{"formula": "In2BaTe2Se2", "sg": "Cccm", "xc": "r²SCAN+rVV10 and r²SCAN", "hole Frohlich coupling": 1.62, "hole polaron binding [meV]": 32, "hole polaron mass [m_e]": 1.2, "mean longitudinal polar phonon [meV]": 19}
{"formula": "BaAg3Na4F12", "sg": "Im-3", "xc": "r²SCAN shifted to the HSE06 gap", "onset of direct absorption at 10 per μm [eV]": 5.12, "direct absorption at 589 nm [per μm]": 0.00, "efficiency of an ideal solar cell 0.5 μm thick by direct absorption [%]": 0.0}
{"formula": "Sc6C", "sg": "P-31m", "xc": "HSE06", "lowest optical phonon at the zone centre (negative if imaginary) [cm⁻¹]": 113.8}
{"formula": "GeSe1.5S0.5", "sg": "I-42d", "case": "random alloy", "xc": "r²SCAN+rVV10", "formation energy [eV per atom]": -0.32}
{"formula": "Ga2Rh2Ge", "sg": "P-3m1", "xc": "vdW-DF3-opt2", "computed band gap [eV]": 0.00}
{"formula": "HfNi2As2", "sg": "P-3m1", "case": "(11-20) surface, 5.9 Å film", "xc": "LDA", "remark": "doubtful: it includes the strain energy of another functional's geometry", "surface energy [J/m²]": 1.59}
{"formula": "Sr3MoN4", "sg": "Pmn21", "xc": "r2SCAN", "energy above hull [meV/atom]": 59, "cohesive energy [eV/atom]": 4.84, "density [g/cm³]": 4.47}
{"formula": "Cs2GeF4", "sg": "P21/m", "xc": "r²SCAN + spin-orbit coupling", "valence spin splitting [meV]": 0.00, "valence spin splitting coefficient α [eV Å]": 0.00, "conduction spin splitting [meV]": 0.00, "conduction spin splitting coefficient α [eV Å]": 0.00}
{"formula": "YScMg4Zn2", "sg": "P-4m2", "xc": "r2SCAN", "colour CIELAB (L*)": 78, "colour CIELAB (a*)": 1, "colour CIELAB (b*)": 1, "colour CIELAB (C*)": 1}
{"formula": "Hf3Ca2O8", "sg": "C2/m", "xc": "r2SCAN", "volume [Å³ per atom]": 14.1}
{"formula": "Y4SbPTe2", "sg": "P2/m", "xc": "r²SCAN+rVV10", "interband ε2 (3 eV)": 7.0, "interband ε2 (5 eV)": 9.4}
{"formula": "NbGa2Sr3O9", "sg": "P-3m1", "xc": "r2SCAN", "bulk modulus [GPa]": 171}
{"formula": "Ca2LaZn4", "sg": "Immm", "xc": "r2SCAN", "remark": "metallic, and in good metals electrons carry most of the heat", "bulk over shear modulus": 2.21, "longitudinal sound speed [km/s]": 3.76, "transverse sound speed [km/s]": 2.00, "mean sound speed [km/s]": 2.23, "Debye temperature [K]": 228, "minimum lattice thermal conductivity [W/(m K)]": 0.51}
{"formula": "SmSeO3Cl", "sg": "Pnma", "case": "(010) face, film thickness 7.1 Å", "xc": "PBEsol+SOC", "largest spin moment on one atom [μB]": 4.961, "largest orbital moment on one atom, in size [μB]": 1.857}
{"formula": "NbCu2NaS4", "sg": "Ama2", "case": "free carriers (electrons)", "xc": "HSE06 + spin-orbit coupling", "Seebeck coefficient at 300 K (doping 1e+18 per cm³) [μV/K]": -611, "Seebeck coefficient at 300 K (doping 1e+19 per cm³) [μV/K]": -413, "Seebeck coefficient at 300 K (doping 1e+20 per cm³) [μV/K]": -218, "Seebeck coefficient at 300 K (doping 1e+21 per cm³) [μV/K]": -83}
{"formula": "a-InGaZnO4", "case": "point defect Os(In)", "xc": "HSE06", "remark": "this method failed its lab check; a learned potential made the glass; often metastable", "standard deviation over sites of the transition level above valence band (+1/0) [eV]": 0.23, "standard deviation over sites of the transition level above valence band (0/-1) [eV]": 0.26, "standard deviation over sites of the transition level above valence band (+1/-1) [eV]": 0.06}
{"formula": "AgBC4PN3", "sg": "R3m", "case": "uniaxially strained by +1.2% along [11-20]", "xc": "PET-OMat-S (machine-learned potential)", "energy relative to the unstrained cell [meV/atom]": 0.004, "uniaxial stress, positive in tension [GPa]": 0.082}
{"formula": "Zr7Bi", "sg": "Fm-3m", "xc": "r2SCAN", "wavelength (dip in reflectance) [nm]": 570, "reflectance (dip in reflectance) [%]": 52}
{"formula": "Co5NbTi4", "sg": "P4/mmm", "case": "pressurized to 16 GPa", "xc": "r2SCAN", "remark": "doubtful", "magnetic moment [μB per atom]": 0.38}
{"formula": "Sr6TeSe5", "sg": "C2/m", "case": "holes", "xc": "HSE06 + spin-orbit coupling", "Seebeck coefficient at 300 K (doping 1e+18 per cm³) [μV/K]": 493, "Seebeck coefficient at 300 K (doping 1e+19 per cm³) [μV/K]": 298, "Seebeck coefficient at 300 K (doping 1e+20 per cm³) [μV/K]": 127, "Seebeck coefficient at 300 K (doping 1e+21 per cm³) [μV/K]": 34}
{"formula": "ordered Sn0.1Ge0.3Si0.6", "sg": "R3m", "case": "(0001)-plane biaxial strain: +1.2%", "xc": "GFN1-xTB (tight binding)", "volume [Å³ per atom]": 23.9}
{"formula": "Ir2Th", "sg": "Fd-3m", "xc": "r2SCAN", "elastic constant (C11) [GPa]": 293, "elastic constant (C12) [GPa]": 179, "elastic constant (C44) [GPa]": 99.2}
{"formula": "AgLaCaF6", "sg": "P3", "xc": "r2SCAN", "powder d [pm/V]": 0.44, "largest d with pump and harmonic polarised alike [pm/V]": 0.62, "Miller ratio [pm/V]": 0.090}
{"formula": "C27H29NO6S", "sg": "P1", "xc": "HSE06", "computed least direct gap [eV]": 4.42, "computed band gap with spin-orbit coupling [eV]": 4.39}